Compound, Symmetry, Functional, Result
GaB2NAs2, "P3m1, #156", PET-OMAD-S (machine-learned potential), unit cell volume (Z = 1) 78.18 Å³
RbTaO3, "Fd-3m, #227", DFT (r2SCAN), cell volume V 1222 Å³; number of atoms in the cell 80; volume per atom 15.27 Å³
Sr3Au4Ge4, Immm, DFT (r2SCAN), unit cell volume (Z = 2) 517.9 Å³; volume per atom 23.54 Å³
ZnTa2N4, "Fd-3m, #227", DFT (r2SCAN), unit cell volume (56 atoms) 664.7 Å³; volume per atom 11.87 Å³